{"formula": "monoclinic Cd₂K₂SSe₂", "sg": "C2/m, no. 12", "xc": "r2SCAN+SOC", "remark": "doubtful: it includes the strain energy of another functional's geometry", "formation energy per atom [eV per atom]": -1.08}
{"formula": "triclinic In₂SiS₃", "sg": "P1̄, no. 2", "case": "(100) facet, In termination above S", "xc": "r2SCAN+rVV10", "specific surface energy [J m⁻²]": 0.25}
{"formula": "amorphous La78Ta14Zr8 oxide", "xc": "r2SCAN+rVV10", "remark": "a learned potential made the glass; this method failed its lab check; its conductivities tend to be low", "Allen–Feldman thermal conductivity κ_AF at T = 600 K [W/(m K)]": 0.795}
{"formula": "monoclinic VLi₂F₅", "sg": "C2/c, no. 15", "xc": "r2SCAN+U", "maximum local magnetic moment [μB]": 1.52, "magnetization [T]": 0.00, "energy change from FM to the most stable non-FM ordering [meV per magnetic atom]": -1}
{"formula": "TiNiZn2", "sg": "F-43m", "xc": "DFT (r2SCAN)", "electronic density of states at the Fermi level N(E_F) [per eV per atom]": 0.42}
{"formula": "orthorhombic AgRbSe₄", "sg": "P2₁2₁2₁, no. 19", "case": "substitutional fluorine on the selenium site, Wyckoff site 4a, x = 0.19, y = 0.86, z = 0.1", "xc": "r2SCAN+rVV10 with HSE06 band edges", "remark": "further charges may be stable", "zero-phonon line for electron capture in charge state 0 [eV]": 1.05, "Franck–Condon shift for electron capture at charge 0 [eV]": 0.37, "mean phonon energy of the q → q − 1 electron-capture transition with q = 0 [meV]": 9, "classical nonradiative multiphonon (NMP) barrier for electron capture in charge state 0 [eV]": 0.31, "photoluminescence peak energy for radiative recombination of a conduction-band electron with the defect in charge state 0 [eV]": 0.68, "PL FWHM (300 K, electron capture, initial charge 0) [eV]": 0.33}
{"formula": "Pd2AuIn", "sg": "P4/mmm", "xc": "DFT-PBEsol", "single-crystal elastic constant C13 [GPa]": 143.2, "single-crystal elastic constant C33 [GPa]": 221.8, "single-crystal elastic constant C44 [GPa]": 85.38, "ν_VRH": 0.334, "longitudinal sound speed in the polycrystalline material [km s⁻¹]": 4.324, "polycrystalline transverse sound velocity [km s⁻¹]": 2.157}
{"formula": "hexagonal SnEuSi₃O₉", "sg": "P6̄c2, no. 188", "xc": "DFT (r2SCAN)", "E_hull [meV atom⁻¹]": 15, "cohesive energy [eV per atom]": 6.06, "theoretical density [g/cm3]": 4.43, "formation energy per atom including spin-orbit coupling [eV per atom]": -2.842}